Task: estimate the r2SCAN result for hexagonal Mn₂GeC [P6₃/mmc].
Answer: average Bader volume per Mn atom 9.2 Å^3, average Bader volume per Ge atom 16.8 Å^3 and average Bader volume per C atom 9.6 Å^3

Q: What does r2SCAN give for tetragonal Hf-Mn-Ni compound HfMn₄Ni₁₅ [P4/mmm]?
A: The average Bader volume per Hf atom is 11.7 Å^3, the average Bader volume per Mn atom is 10.1 Å^3 and the average Bader volume per Ni atom is 11.8 Å^3.

Q: What does r2SCAN give for La3Zn3In2 [Cmcm]?
A: The average Bader volume per La atom is 26.2 Å^3, the average Bader volume per Zn atom is 23.8 Å^3 and the average Bader volume per In atom is 28.9 Å^3.

Q: What does r2SCAN+rVV10 give for monoclinic Bi₂O₂(C₄O₄) [C2/m]?
A: The average Bader volume per Bi atom is 19.8 Å^3, the average Bader volume per C atom is 7.5 Å^3 and the average Bader volume per O atom is 15.4 Å^3.

Q: What does r2SCAN+rVV10 give for tetragonal AgTe₂Se₃ [I4/mmm]?
A: The average Bader volume per Ag atom is 18.9 Å^3, the average Bader volume per Te atom is 29.2 Å^3 and the average Bader volume per Se atom is 25.1 Å^3.

Task: estimate the r2SCAN+rVV10 result for monoclinic RbSbOSe [Cc].
Answer: average Bader volume per Rb atom 28.4 Å^3, average Bader volume per Sb atom 25.8 Å^3, average Bader volume per O atom 17.3 Å^3 and average Bader volume per Se atom 41.2 Å^3

Q: What does r2SCAN+rVV10 give for C6H6N2O4S [P21]?
A: The average Bader volume per C atom is 10.8 Å^3, the average Bader volume per H atom is 4.8 Å^3, the average Bader volume per O atom is 16.8 Å^3, the average Bader volume per N atom is 11.6 Å^3 and the average Bader volume per S atom is 5.5 Å^3.

Q: What does r2SCAN+U give for CeBr2Cl [P21/m]?
A: The average Bader volume per Ce atom is 19.8 Å^3, the average Bader volume per Br atom is 33.6 Å^3 and the average Bader volume per Cl atom is 26.9 Å^3.